First-principles data

Formula & Symmetry & Functional & Calculated E_gap [eV] & observed \\
\hline
SrCu2GeS4 & P3221 & HSE06 hybrid DFT & 2.39 & SrCu2GeS4 (trigonal): band gap 2.8 eV \\